DFT results

According to PBEsol, AgF$_3$ (R$\bar{3}$c) has a conventional cell volume (hexagonal axes) of 380.2 Å³, a number of atoms in the cell of 24 and a volume per atom of 15.84 Å³.

According to PBEsol, SrS4 (C2/c) has a unit-cell volume of 428.0 Å³ and a number of formula units Z of 4.

At the HSE06 level, AuNb (P4/nmm) shows a unit-cell volume of 70.25 Å³ and a number of atoms in the cell of 4.

According to r2SCAN+U, CuF$_2$ (Cmmm) has a unit-cell volume (6 atoms) of 70.56 Å³ and a volume per atom of 11.76 Å³.

At the r2SCAN+rVV10 level, La$_5$NS$_4$ (I4/mmm) shows a unit cell volume (Z = 2) of 480.7 Å³ and a volume per atom of 24.04 Å³.

According to HSE06, InCu$_3$BaS$_4$ (Ama2) has a unit-cell volume (36 atoms) of 769.7 Å³.

At the PBEsol level, Cs2AgBiF6 (Fm-3m) shows a unit cell volume (40 atoms) of 826.9 Å³.

At the PET-OMat-S (machine-learned potential) level, PdTa$_3$ (Cmmm) shows a volume of the conventional unit cell of 139.1 Å³ and a number of atoms in the cell of 8.